At the DD-r2SCANH level, NaInHfF6 (sodium indium hafnium fluoride) (space group P312) shows a computed E_gap of 7.10 eV.
At the r2SCAN level, SrNb7O9 (space group P4/mmm) shows a main component V_zz of the EFG tensor at Sr of 0.44 ×10²¹ V/m², a quadrupole asymmetry parameter for strontium of 0.00, an unsigned quadrupole coupling constant (QCC) of Sr of 3.26 MHz and a frequency of the uppermost Sr NQR line of 0.543 MHz.
According to r2SCAN+rVV10, Y6TeSe5 (space group C2/m) has a DOS(E_F) of 0.42 per eV per atom.
According to r2SCAN+rVV10 with HSE06 band edges, vanadium incorporated on the hafnium sublattice in Tl2HfSe3 (thallium hafnium selenide) (space group P21/m) (remark: further charges may be stable) has a number of unpaired electrons in the -1 charge state of 2 and a number of unpaired electrons in the -2 charge state of 3.
At the HSE06 level, holes in half-Heusler ErNiSb (space group F-43m) shows a maximum PF/τ at room temperature of 9.0 ×10¹⁰ W/(m K² s), a maximum PF/τ at 600 K of 23 ×10¹⁰ W/(m K² s) and a maximum PF/τ at 900 K of 41 ×10¹⁰ W/(m K² s).
At the r2SCAN level, Ti5GaAs2 (titanium gallium arsenide) (space group I4/mcm) shows a Re ε_r at 633 nm wavelength of -0.11 and an ε″(633 nm) of 18.
At the HSE06 level, TaMnCoAl (space group F-43m) shows a computed minimum vertical gap between the valence and conduction bands of 1.57 eV and a computed SOC-corrected band gap of 1.33 eV.
According to r2SCAN+rVV10, Zn2SiTe4 (space group I-42m) has a vibrational contribution to the free energy at 50 K of 26 meV atom⁻¹, a vibrational contribution to the free energy at 100 K of 20 meV atom⁻¹, a vibrational contribution to the free energy at 200 K of -5 meV atom⁻¹, a vibrational contribution to the free energy at 298 K of -41 meV atom⁻¹, a vibrational contribution to the free energy at 600 K of -194 meV atom⁻¹ and a vibrational contribution to the free energy at 1000 K of -456 meV atom⁻¹.